Within DFT-r2SCAN, Zr6NbBi2 [P-62m] is found to have an energy above the convex hull of 24 meV/atom, a cohesion energy of 5.28 eV atom⁻¹, a DOS(EF) of 0.77 per eV per atom, a γ_band of 16.47 mJ/(mol K²), a mass density of 8.41 g/cm³ and a heat of formation with spin-orbit effects included of -0.243 eV atom⁻¹.
SrCaNb2O6 [Pmn21] (+2.25% uniaxial strain along [010], other dimensions held) was studied in PBEsol+DMFT, where its Sommerfeld constant equals 12.53 mJ/(mol K²).